Calculated properties

BaMg₂GaSi [I4mm, no. 107]; r2SCAN meta-GGA; colour CIELAB (L*): 74; colour CIELAB (a*): 6; colour CIELAB (b*): -2; colour CIELAB (C*): 6
Zn₄O(AsO₄)₂ [P2₁/c, no. 14], silicon-on-arsenic substitution (SiAs), site 4e at 0.0 0.52 0.21; r²SCAN with HSE06 band edges (remark: further charges may be stable); zero phonon line (electron capture at charge 0): 2.61 eV; relaxation energy (electron capture at charge 0): 1.27 eV; mean phonon energy (electron capture at charge 0): 61 meV; lower bound on the Huang Rhys factor (electron capture at charge 0): 20.7; classical barrier to nonradiative capture (electron capture at charge 0): 0.36 eV; emission peak if radiative (electron capture at charge 0): 1.34 eV
L10 MnAl, -0.5% uniaxial strain along [100]; r2SCAN meta-GGA; density of states within about 0.2 eV of the Fermi level: 0.507 states/eV per atom; mean Fermi velocity: 5.461 10⁵ m/s; spin polarisation near the Fermi level: -44.20 %; largest spin moment on one atom: 2.896 μB; energy relative to the unstrained cell: 0.208 meV/atom; uniaxial stress, positive in tension: -1.151 GPa; vs experiment: unstrained MnAl (τ, P4/mmm): ordered moment = 1.94 μB (for Mn)
Na2Co(SO4)2·4H2O [P21/c]; r²SCAN+U; energy above hull: 0.0 meV/atom; density: 2.50 g/cm³
Ca₂Pt₃Sn₅ [Pnma, no. 62]; r2SCAN meta-GGA; bulk modulus: 92 GPa
Mg₄SiGeO₈ [P3m1, no. 156]; DFT (PBEsol); mean electron mass: 0.41 m_e
TiRhGa [P6₃/mmc, no. 194]; r2SCAN meta-GGA; colour CIELAB (L*): 80; colour CIELAB (a*): -1; colour CIELAB (b*): 3; colour CIELAB (C*): 3
ScSe2 [C2/m], holes; r²SCAN+SOC (remark: The undoped crystal's own electrons and holes change the coefficient by 10 μV/K or more up to 10¹⁸ per cm³ at 900 K, and the second set's often at heavier doping and lower temperature too. Those values hang on the gap, and on giving electrons and holes the same relaxation time. r2SCAN usually makes a gap too narrow. HSE06 gives these bands a gap of 1.90 eV); highest power factor over relaxation time (with a coefficient of at least 100 microvolt per K, 300 K): 15 ×10¹⁰ W/(m K² s)
Hf₂Fe₃Co [R3̄m, no. 166]; r2SCAN meta-GGA; mean Bader charge (Hf): 1.33 e; mean Bader charge (Fe): -0.59 e; mean Bader charge (Co): -0.88 e
Cs₂NiO₂ [I4/mmm, no. 139]; r²SCAN+U+rVV10; Neel temperature: 5.0 K; mean field temperature: 11 K; Curie Weiss temperature: -19 K; magnon bandwidth: 4.0 meV; fastest magnon speed: 2.6 km/s
BaP₄Te₂ [Pnma, no. 62], negative charge carriers (e⁻); r²SCAN+SOC; highest power factor over relaxation time (300 K): 6.4 ×10¹⁰ W/(m K² s); highest power factor over relaxation time (600 K): 16 ×10¹⁰ W/(m K² s); highest power factor over relaxation time (900 K): 23 ×10¹⁰ W/(m K² s)
BaIn₂Se₂S₂ [Cccm, no. 66], at 300 K; r²SCAN+rVV10; lattice thermal conductivity: 2.6 W/(m K); isotopically pure lattice thermal conductivity: 2.6 W/(m K); lattice thermal conductivity in 100 nm grains: 1.7 W/(m K); lattice thermal diffusivity: 2.0 mm²/s; isochoric heat capacity: 1.32 MJ/(m³ K); heat capacity weighted anharmonic linewidth percent of frequency: 2.3
Ti₅Au₂Al [I4/mmm, no. 139]; r2SCAN meta-GGA; mean Bader basin volume (Ti): 13.6 Å³; mean Bader basin volume (Au): 22.5 Å³; mean Bader basin volume (Al): 21.3 Å³
TaZr₃Ga₂ [Fmm2, no. 42]; r2SCAN meta-GGA; electron-phonon coupling constant λ: 0.438; electrons' mean free path at 300 K: 4.005 nm
GePb2Si2C4Sn [P1]; LAK; theoretical band gap: 0.99 eV
MgVAsO₆ [P3̄1c, no. 163]; r2SCAN meta-GGA; field gradient Vzz (Mg): -0.098 ×10²¹ V/m²; field gradient's asymmetry (Mg): 0.00; quadrupole coupling size (Mg): 0.473 MHz; highest NQR line (Mg): 0.142 MHz; field gradient Vzz (V): 2.33 ×10²¹ V/m²; field gradient's asymmetry (V): 0.00
CaMg6ZnO8 [P4/mmm]; r2SCAN meta-GGA; mean on site force constant (Ca): 295 N/m; mean on site force constant (Mg): 162 N/m; mean on site force constant (Zn): 124 N/m; mean on site force constant (O): 176 N/m
Ir [R3̄m, no. 166]; PET-OMat-S (machine-learned potential); lowest optical phonon at the zone centre (negative if imaginary): 91.41 cm⁻¹
C₂₄H₁₈N₄O₆PdS₂ [P1̄, no. 2]; r²SCAN+rVV10; energy above hull: 277 meV/atom; cohesive energy: 5.15 eV/atom; density: 1.77 g/cm³
Y₅ScN₆ [C2/m, no. 12], samarium-on-yttrium substitution (SmY), site 2a at 0 0 0, in the growth that favours it most; r²SCAN with HSE06 band edges; formation energy with Fermi level at valence band top (charge 0): 0.24 eV
Ca2Au3Al4Si2 [Cmmm]; r2SCAN meta-GGA; colour CIELAB (L*): 69; colour CIELAB (a*): 13; colour CIELAB (b*): 3; colour CIELAB (C*): 14
r-BS [R3̄m, no. 166], vacant sulfur site (VS); r²SCAN+rVV10 with HSE06 band edges; zero phonon line (hole capture at charge -1): 1.72 eV; relaxation energy (hole capture at charge -1): 0.71 eV; mean phonon energy (hole capture at charge -1): 41 meV; lower bound on the Huang Rhys factor (hole capture at charge -1): 17.6; classical barrier to nonradiative capture (hole capture at charge -1): 0.35 eV; emission peak if radiative (hole capture at charge -1): 1.00 eV
NiPdP [P6̄2m, no. 189]; r2SCAN meta-GGA; resistivity rise at 300 K: 0.36 % per K; resistivity at 77 K: 7.1 μΩ cm; resistivity of 8nm wire along best of three axes at 300 K: 57 μΩ cm; current weighted mean free path at 300 K: 3.6 nm; Drude lifetime at 300 K: 7.5 fs; electronic thermal conductivity by Wiedemann Franz at 300 K: 18 W/(m K)
Ag₅MnSe₅ [C2/m, no. 12]; r2SCAN meta-GGA; mean Bader basin volume (Ag): 20.7 Å³; mean Bader basin volume (Mn): 11.7 Å³; mean Bader basin volume (Se): 24.4 Å³